Simulation summary

formula	symmetry	case	method	remark	m_e* [m₀]	measured
Zn₃SnHg₂S₆	P1, no. 1	-	DFT-r2SCAN	-	0.35	-
ordered Mg₀.₅Zn₁.₅PbTe₃	P3m1, no. 156	-	PBEsol+D3(BJ)	-	0.45	-
alpha-magnesium bismuthide	P3̄m1, no. 164	-	r2SCAN+rVV10	-	0.18	-
C₁₀H₁₄N₈O₅	Pmmn, no. 59	-	r2SCAN+rVV10	-	5.30	-
actinium iodide	P6₃/m, no. 176	-	r2SCAN+rVV10	-	0.69	-
AuAs₃O₆	P2/m, no. 10	-	TM	-	0.63	-
CsRb₂PO₄	I4̄2m, no. 121	-	SCAN	-	0.46	-
K2NaTlCl6	P21/c	-	r2SCAN+rVV10	-	1.10	-
barium aluminum tantalate	Fm3̄m, no. 225	-	DFT-r2SCAN	-	0.92	-
antimonselite (antimony selenide)	-	-	r2SCAN+rVV10	-	0.18	electron mass 2.2 m_e
lutetium pyrosilicate	C2/m, no. 12	external pressure of 1.5 GPa	TM	-	0.47	-
WO3	Pbcn	-	DFT-HSE06	doubtful: the result may have an error that comes from the set-up or the analysis	0.39	WO3 (P21/c): electron mass 0.9 m_e (298 K, approximate value)
LTT Pr₂NiO₄	-	-	r2SCAN+U	-	0.65	-
KYCdBr₆	P3̄1c, no. 163	-	r2SCAN+rVV10	-	1.00	-
K₂NaFeO₃	Cmme, no. 67	-	r2SCAN+U	-	0.62	-
Ga3Al3Sb2PAs3	Cm	+3% uniaxial strain along [100], other dimensions held	DFT-r2SCAN	-	0.22	-
Sr4Li4AsPBi2	P-6m2	-	DFT-r2SCAN	-	0.41	-
Ag₃RhF₆	P2₁/c, no. 14	-	DFT-r2SCAN	-	0.53	-
langasite-type CNGS	-	-	DFT-r2SCAN	-	1.80	-
Rb3Er3PaS8	R-3m	-	r2SCAN+rVV10	-	0.77	-
NpCl4	I41/amd	-	r2SCAN+rVV10	-	8.70	-
ordered ZnS₀.₂₅Se₀.₅Te₀.₂₅	Cm, no. 8	-	DFT-r2SCAN	-	0.14	-
K₂ScP₂S₇	P1̄, no. 2	-	r2SCAN+rVV10	-	2.20	-
Cu₃Mo₂O₁₀	P2₁/c, no. 14	-	DFT-r2SCAN	-	2.90	-
Tl₂Ag(CO₃)₂	C2/m, no. 12	-	DFT-r2SCAN	-	0.57	-
In₃ScO₆	R3̄, no. 148	-	r2SCAN+D3(BJ)	-	0.28	-
Rb₂AgAlH₆	I4/mmm, no. 139	-	DFT-r2SCAN	-	1.70	-
La₂WO₆	Pbca, no. 61	-	DFT-r2SCAN	-	2.20	-
sodium trithiocarbonate	C2/c, no. 15	-	DFT-r2SCAN	-	1.00	-
CsZnBP₂O₈	P1̄, no. 2	-	DFT-r2SCAN	-	0.57	-
ruthenium diselenide	P2₁/m, no. 11	-	r2SCAN+rVV10	-	1.20	-
V2Se5	Pmmn	-	DFT-r2SCAN	-	0.95	-